Calculated properties

FeMnBiSrO6 (space group #146)
functional: DFT-HSE06
maximum local magnetic moment: 3.98 μB
magnetization: 0.81 T

Co5Mn7Po2 (space group #38)
functional: DFT-r2SCAN
maximum local magnetic moment: 3.75 μB
energy advantage of parallel spin alignment over the best alternative arrangement: -86 meV per magnetic atom

MoV2O7 (space group #4)
functional: HSE06+D3
maximum local magnetic moment: 0.79 μB
magnetization: 0.11 T
energy advantage of parallel spin alignment over the best alternative arrangement: -2 meV per magnetic atom

Y7BiMn8Te8O48 (space group P-1)
functional: r²SCAN+U
remark: the magnetic order is undecided
maximum local magnetic moment: 3.36 μB
magnetization: 0.00 T
energy advantage of parallel spin alignment over the best alternative arrangement: 0.0 meV per magnetic atom

V5Li3O10 (space group #1)
functional: r²SCAN+U
remark: the magnetic order is undecided
maximum local magnetic moment: 1.46 μB
magnetization: 0.00 T
energy advantage of parallel spin alignment over the best alternative arrangement: 0.0 meV per magnetic atom

TiAlSe3 (space group #36)
functional: r²SCAN+rVV10
remark: the magnetic order is undecided
maximum local magnetic moment: 0.85 μB
magnetization: 0.10 T
absolute spin polarisation at the Fermi level: 100 %
energy advantage of parallel spin alignment over the best alternative arrangement: 3 meV per magnetic atom

Sr2V3O9 (space group Cc)
functional: DFT-r2SCAN
maximum local magnetic moment: 0.68 μB
magnetization: 0.00 T
energy advantage of parallel spin alignment over the best alternative arrangement: -6 meV per magnetic atom

FeNi5Ge3 (space group P63/mcm)
functional: DFT-r2SCAN
maximum local magnetic moment: 2.85 μB
magnetization: 0.31 T
absolute spin polarisation at the Fermi level: 22 %
energy advantage of parallel spin alignment over the best alternative arrangement: 5 meV per magnetic atom

Y4TiN4 (space group I4/m)
functional: DFT-r2SCAN
remark: the magnetic order is undecided
maximum local magnetic moment: 0.28 μB
magnetization: 0.00 T
absolute spin polarisation at the Fermi level: 0.00 %
energy advantage of parallel spin alignment over the best alternative arrangement: -2 meV per magnetic atom

Ir2SiO7 (space group I41/a)
functional: r²SCAN+rVV10
maximum local magnetic moment: 0.36 μB
magnetization: 0.00 T

Cu3FeGaRh3O9 (space group P3m1)
functional: r²SCAN+U+rVV10
maximum local magnetic moment: 4.02 μB
energy advantage of parallel spin alignment over the best alternative arrangement: -8 meV per magnetic atom

VCaSi2O6 (space group #15)
functional: r²SCAN+U
maximum local magnetic moment: 2.23 μB
magnetization: 0.00 T
energy advantage of parallel spin alignment over the best alternative arrangement: -71 meV per magnetic atom

ZrCr2NiO6 (space group #146)
functional: r²SCAN+U
remark: the magnetic order is undecided
maximum local magnetic moment: 2.43 μB
magnetization: 0.22 T
energy advantage of parallel spin alignment over the best alternative arrangement: -28 meV per magnetic atom

AlCuBa2F9 (space group #4)
functional: r²SCAN+U
remark: the magnetic order is undecided
maximum local magnetic moment: 0.80 μB
magnetization: 0.06 T
energy advantage of parallel spin alignment over the best alternative arrangement: -1 meV per magnetic atom

Pb3BiIr4O14 (space group C2/m)
functional: DFT-r2SCAN
remark: the magnetic order is undecided
maximum local magnetic moment: 0.10 μB
magnetization: 0.03 T
absolute spin polarisation at the Fermi level: 7 %
energy advantage of parallel spin alignment over the best alternative arrangement: 2 meV per magnetic atom

Ir2Zn3Sn5 (space group P4/mmm)
functional: DFT-r2SCAN
remark: the magnetic order is undecided
maximum local magnetic moment: 0.13 μB
magnetization: 0.02 T
absolute spin polarisation at the Fermi level: 1 %
energy advantage of parallel spin alignment over the best alternative arrangement: 1 meV per magnetic atom